DFT results

* CsKCdS₂ (cesium potassium cadmium sulfide) [#156]: GGA-PBEsol lowest optical phonon at the zone centre (negative if imaginary) 15.48 cm⁻¹
* BSi2P [I-42d], at 6 GPa: GGA-PBEsol lowest optical phonon at the zone centre (negative if imaginary) 186.3 cm⁻¹